At the r2SCAN level, BaPt2Ga [R-3m, no. 166] shows a Ba 5p orbital occupancy per atom of 6.0, an EF-referenced center of mass of the occupied Ba 5p partial DOS of -13.53 eV, a Pt 5d orbital occupancy per atom of 9.2, an EF-referenced center of mass of the occupied Pt 5d partial DOS of -3.07 eV, a Ga 4s orbital occupancy per atom of 1.3 and an EF-referenced center of mass of the occupied Ga 4s partial DOS of -6.92 eV.
According to r2SCAN, TaWIr2 [Pmma, no. 51] has a cell volume per atom of 15.4 Å³/atom.
According to r2SCAN, CaYZn4 [Immm] has a mean Bader atomic volume of calcium of 14.1 Å^3, a mean Bader atomic volume of yttrium of 16.9 Å^3 and a mean Bader atomic volume of zinc of 23.1 Å^3.
At the MACE-MPA-0 (machine-learned potential) level, cadmium tin phosphide chalcopyrite (shear strain of +1.5% between the [110] and [001] directions) shows a min. optical phonon freq. at Γ (imag. as negative) of 52.41 cm⁻¹.